cristobalite-like germanium diselenide [I-42d, no. 122], vanadium on the germanium site
functional: HSE
zero phonon line (electron capture at charge 0): 1.39 eV
relaxation energy (electron capture at charge 0): 0.36 eV
mean phonon energy (electron capture at charge 0): 27 meV
lower bound on the Huang Rhys factor (electron capture at charge 0): 13.3
classical barrier to nonradiative capture (electron capture at charge 0): 0.75 eV
emission peak if radiative (electron capture at charge 0): 1.03 eV